DFT results

Crystal & Symmetry & Theory & ΔH$_f$ [eV per atom] \\
\hline
BaCdO$_2$ (barium cadmium oxide) & P4/mmm, tetragonal & HSE & -1.59 \\